| Crystal | Space group | Method | Energy above hull [meV/atom] | Cohesive energy [eV/atom] | States at Fermi level [per eV per atom] | Unenhanced Sommerfeld coefficient [mJ/(mol K²)] | Density [g/cm³] |
|---|---|---|---|---|---|---|---|
| VMo₇ | #166 | DFT (r2SCAN) | 1 | 5.57 | 0.49 | 9.20 | 9.79 |